Simulation summary

At the GGA-PBEsol level, SnC2Si9 in Cm shows a unit-cell volume of 394.5 Å³ and a number of formula units Z of 2.

At the GGA-PBEsol level, BaCaZnIn in F-43m shows a unit cell volume (Z = 4) of 483.7 Å³.

At the SCAN level, CoFe in Cmmm shows a unit-cell volume (Z = 2) of 44.79 Å³.

According to SCAN, stannite-type CZGSe has a unit cell volume of 345.9 Å³ and a number of atoms in the cell of 16.

At the GGA-PBEsol level, KHf4N5 in R-3m shows a unit cell volume (hexagonal axes) of 381.0 Å³ and a number of formula units Z of 3.

According to r2SCAN meta-GGA, Sc2AlZr2N5 in C2/m has a cell volume of 221.6 Å³, a number of formula units Z of 2 and a volume per atom of 11.08 Å³.

At the r2SCAN meta-GGA level, Ca2Ru3CuGe4 in P-4m2 shows a cell volume (Z = 1) of 178.9 Å³.

According to r²SCAN+rVV10, NiAs-type titanium(II) sulfide has a volume of the unit cell of 58.92 Å³ and a number of atoms in the cell of 4.

According to LAK, GaAlO3 in R3c has a unit-cell volume (hexagonal axes, 30 atoms) of 276.2 Å³.

According to PET-OMat-S (machine-learned potential), TiFeCoPt in P4mm has a cell volume V (4 atoms) of 54.26 Å³.

At the r2SCAN meta-GGA level, Co7Ga3 in C2/m shows a volume of the conventional unit cell of 231.0 Å³ and a number of atoms in the cell of 20.

According to GGA-PBE, Al2PAs in R3m has a volume of the unit cell (hexagonal axes) of 531.6 Å³ and a number of formula units Z of 6.